Crystal, Symmetry, Method, Lead of parallel spins over the best other order [meV per magnetic atom]
Ba3IrO6, R-3, r2SCAN, -36